AsCu3S4 in P-43m by r2SCAN → unit cell volume 145.4 Å³, number of formula units Z 1
Se5V2 in I4/mmm by PBEsol → unit cell volume (14 atoms) 468.3 Å³
Mo4O7 in P-1 by r2SCAN → unit cell volume 236.7 Å³, number of formula units Z 2, volume per atom 10.76 Å³
Au3Sb4Sr3 in I-43d by PBE → unit cell volume (40 atoms) 1134 Å³
Fe3Mn3Sn2 in P4mm by PET-OMat-S (machine-learned potential) → unit cell volume (Z = 1) 112.8 Å³
SmTh3N4 in R-3m by r2SCAN → unit cell volume (hexagonal axes, Z = 3) 408.7 Å³, volume per atom 17.03 Å³
CaGeO3 in Imma by HSE06 → unit cell volume 206.6 Å³, number of atoms in the cell 20
Ta5Ga13 in Cmmm by r2SCAN → unit cell volume 566.3 Å³, number of atoms in the cell 36, volume per atom 15.73 Å³
C16H15Cl2NO2S in P-1 by r²SCAN+rVV10 → unit cell volume 765.9 Å³, number of atoms in the cell 74
GeSeSnTe in R3m by MACE-MPA-0 (machine-learned potential) → unit cell volume (hexagonal axes) 343.5 Å³, number of formula units Z 3, volume per atom 28.62 Å³
MoSSe in P63mc by PBE+D3(BJ) → unit cell volume 110.5 Å³, number of formula units Z 2, volume per atom 18.41 Å³
SrCa2PbTeSe3 in Pm by r²SCAN-L → unit cell volume 236.8 Å³, number of formula units Z 1, volume per atom 29.61 Å³